With DFT-r2SCAN, we obtain for magnesium niobium vanadium oxide (Mg$_{32}$Nb$_{15}$VO$_{72}$) (P3) a volume of the conventional unit cell (Z = 1) of 1285 Å³ and a volume per atom of 10.71 Å³.
Calculations on TiIrFeGe (I-4m2) with DFT-r2SCAN yield a volume of the conventional unit cell of 106.3 Å³ and a number of atoms in the cell of 8.
With rigid-ion Morse (force field), we obtain for pyrite-type GeO$_2$ a volume of the conventional unit cell (12 atoms) of 107.1 Å³.
Calculations on yttrium indium aluminum phosphide (YIn$_2$AlP$_4$) (I4/mmm) with DFT-PBEsol yield a volume of the conventional unit cell of 319.7 Å³ and a number of formula units Z of 2.
Calculations on alpha′-Ag$_3$In with DFT-PBE yield a volume of the conventional unit cell (Z = 1) of 76.02 Å³.
With DFT-PBEsol, we obtain for magnesium germanide (Mg$_3$Ge) (P6$_3$/m) a volume of the conventional unit cell of 162.9 Å³, a number of atoms in the cell of 8 and a volume per atom of 20.37 Å³.
With AM05, we obtain for NiCu7 (Fm-3m) a volume of the conventional unit cell of 357.7 Å³ and a number of atoms in the cell of 32.
With vdW-DF-cx, we obtain for the Li-Ba-Bi compound LiBaBi (P6$_3$/mmc) a volume of the conventional unit cell of 196.1 Å³ and a number of formula units Z of 2.